DFT results

According to r2SCAN, CaY3Pt4Zn2 (space group C2) (at the lattice parameters of CaY3Pt4Cd2) has a ⟨dNN⟩ of 2.788 angstrom and an average distance from the Zn site to its 4 nearest neighbors of 2.732 angstrom.

At the r2SCAN level, Rb2Li2BaF7 (space group I4/mmm) shows a calculated band-gap energy of 0.00 eV.

At the r2SCAN+rVV10 level, ScSiB (space group P-6m2) shows a mean atomic volume of 12.9 Å³/atom.

According to r2SCAN, CaScCu2Ga2 (space group P-3m1) has a ⟨q_Bader⟩(Ca) of 1.42 e, a ⟨q_Bader⟩(Sc) of 1.52 e, a ⟨q_Bader⟩(Cu) of -0.79 e and a ⟨q_Bader⟩(Ga) of -0.68 e.

According to PBEsol, a Mn2FePdNi2(1 1 0) slab (space group P4mm) (3.9 Å thick film) has a surface energy σ of 2.10 J/m^2.

At the r2SCAN level, ZrNbSi (space group I4/mmm) shows a magnitude of the Nb quadrupole coupling constant of 29.1 MHz, a highest zero-field quadrupole resonance frequency of the Nb nuclei of 4.79 MHz, an electric field gradient Vzz at Si of -0.92 ×10²¹ V/m² and an EFG asymmetry parameter η at the Si site of 0.00.

According to r2SCAN+rVV10, the interface between lanthanum(111) and C-terminated antiperovskite-type Ti3AlC(001) has an ideal work of separation (W_sep) of 2.39 J/m^2, a W_adh (upper limit 2 × metal surface energy) of 1.70 J/m^2, an equilibrium wetting angle θeq of 0 degrees and an interfacial distance of 2.31 angstrom.

At the r2SCAN+rVV10 level, C16H12N2O5Zn (space group P2_1) shows a per-atom electron population of the occupied N(2p) states of 3.6, a nitrogen 2p band centre (filled states only, valence band top at zero) of -4.50 eV, a per-atom electron population of the occupied H(1s) states of 0.6, a hydrogen 1s band centre (filled states only, valence band top at zero) of -5.92 eV, a per-atom electron population of the occupied Zn(3d) states of 10 and a zinc 3d band centre (filled states only, valence band top at zero) of -3.99 eV.